DFT results

compound, space group, case, functional, median mean free path of heat-carrying phonons [nm], v_median of heat-carrying phonons [km s⁻¹], median τ of heat-carrying phonons [ps]
tetragonal Nd2AlO3N, "I4mm, No. 107", at a temperature of 300 K, DFT-r2SCAN, 39, 3.6, 11
monoclinic Ba4YbRu3O12, "Cm, No. 8", at a temperature of 600 K, DFT-r2SCAN, 6.0, 2.3, 2.5
Te-I, -, at a temperature of 300 K, r²SCAN+rVV10, 23, 1.6, 13
IrPTe, P213, at 600 K, DFT-r2SCAN, 82, 2.6, 35
LaCoSeO6, P312, at 600 K, r²SCAN+U, 8.4, 3.0, 3.5
monoclinic Cu2SiTe3, "Cc, No. 9", at a temperature of 300 K, r²SCAN+rVV10, 150, 2.1, 65
orthorhombic P2S3, "Pmn2_1, No. 31", at a temperature of 300 K, r²SCAN+rVV10, 15, 2.5, 5.8